PET-MAD-S 1.6+D3(BJ) (machine-learned potential) gives Cd4Hg3S6Se in R3m, No. 160 (at 2 GPa) a lowest zone-centre optic mode frequency (negative when imaginary) of 11.72 cm^-1. r2SCAN+D3(BJ) predicts that HfZrPtS6 in P3m1, No. 156 ((0001) biaxial strain, ε = +2.25%) has a lowest zone-centre optic mode frequency (negative when imaginary) of 22.91 cm^-1. HISS predicts that Co3Si in Pm-3m, No. 221 has a lowest zone-centre optic mode frequency (negative when imaginary) of 190.6 cm^-1. PBEsol predicts that CsCdTlCl6 in P312, No. 149 (ε_biax = +1.5% in the (0001) plane, all other strains zero) has a lowest zone-centre optic mode frequency (negative when imaginary) of 40.11 cm^-1, a mean electronic dielectric constant ε∞ of 2.946 and a direction-averaged n(0) of 1.716. r2SCAN gives Ti3Sn in Pm-3m, No. 221 ((001) biaxial strain, ε = -0.8%) a lowest zone-centre optic mode frequency (negative when imaginary) of 156.4 cm^-1. PBEsol predicts that CdZn5S4Se2 in P3m1, No. 156 (under +2.25% shear between [11-20] and [1-100]) has a lowest zone-centre optic mode frequency (negative when imaginary) of 28.57 cm^-1. PBEsol predicts that Ga2AlBP4 in Amm2 has a lowest zone-centre optic mode frequency (negative when imaginary) of 81.59 cm^-1. r2SCAN gives WAlSe4 in C2/m, No. 12 a lowest zone-centre optic mode frequency (negative when imaginary) of 56.46 cm^-1. HSE06 gives Ta2CdC in P63/mmc, No. 194 a lowest zone-centre optic mode frequency (negative when imaginary) of 47.44 cm^-1. r2SCAN predicts that AuPdSb in F-43m, No. 216 has a lowest zone-centre optic mode frequency (negative when imaginary) of 90.36 cm^-1. PET-MAD-S 1.6 (machine-learned potential) gives Ti3WCu2 in P4/mmm, No. 123 a lowest zone-centre optic mode frequency (negative when imaginary) of 92.18 cm^-1. PBEsol gives CaAsH in P21/m, No. 11 (with the lattice vectors of SrAsH) a lowest zone-centre optic mode frequency (negative when imaginary) of 68.52 cm^-1. r2SCAN gives Ti3Co2Cu in P4/mmm, No. 123 ((001) biaxial strain, ε = -3%) a lowest zone-centre optic mode frequency (negative when imaginary) of 107.2 cm^-1. LDA predicts that InSnS3 in P-31m, No. 162 has a lowest zone-centre optic mode frequency (negative when imaginary) of 52.31 cm^-1. SevenNet-l3i5 (machine-learned potential) gives Y2Ni4In3 in P-3m1, No. 164 a lowest zone-centre optic mode frequency (negative when imaginary) of -39.45 cm^-1. r2SCAN+D3(BJ) gives LaHBr2 in R3m, No. 160 (with the lattice vectors of LaHCl2) a lowest zone-centre optic mode frequency (negative when imaginary) of 113.8 cm^-1. rVV10 gives HfPt4Se9Te in P3m1, No. 156 a lowest zone-centre optic mode frequency (negative when imaginary) of 17.14 cm^-1. r2SCAN gives Ga4PAs3 in P-43m, No. 215 a lowest zone-centre optic mode frequency (negative when imaginary) of 88.64 cm^-1, an average κL at 300 K of 39.11 W/m·K and a κl,avg (300 K, no isotope scattering) of 39.88 W/m·K. LDA gives MnTe2 in P-3m1 a lowest zone-centre optic mode frequency (negative when imaginary) of 96.48 cm^-1. r2SCAN gives Cs2LiMoF6 in Fm-3m, No. 225 a lowest zone-centre optic mode frequency (negative when imaginary) of 30.41 cm^-1. PET-OMat-S+D3(BJ) (machine-learned potential) predicts that In4Al2PAs5 in P3m1, No. 156 has a lowest zone-centre optic mode frequency (negative when imaginary) of 29.04 cm^-1. SevenNet-0 (machine-learned potential) predicts that HgZn4Se2Te3 in R3m has a lowest zone-centre optic mode frequency (negative when imaginary) of 21.39 cm^-1. PET-MAD-S 1.6+D3(BJ) (machine-learned potential) gives In2SbP in P-4m2, No. 115 a lowest zone-centre optic mode frequency (negative when imaginary) of 53.30 cm^-1, an average κL at 300 K of 14.10 W/m·K, a 300 K lattice thermal conductivity (LTC) transverse to the c axis of 15.19 W/m·K, a κph ∥ c at 300 K of 11.92 W/m·K and a κl,avg (300 K, no isotope scattering) of 14.17 W/m·K. MACE-MPA-0 (machine-learned potential) predicts that Sr2NiCu in Amm2, No. 38 has a lowest zone-centre optic mode frequency (negative when imaginary) of 84.24 cm^-1.